Calculated properties

compound; symmetry; method; Fermi-level DOS including spin-orbit effects [per eV per atom]
Pr3Pt2; R-3, No. 148; DFT (r2SCAN); 0.88
Cs2Pu2F7; Cmmm, No. 65; DFT (r2SCAN); 0.69
Y3Pt8In; R3m, No. 160; DFT (r2SCAN); 0.64
ZrNbHgC; P-3m1, No. 164; DFT (r2SCAN); 0.35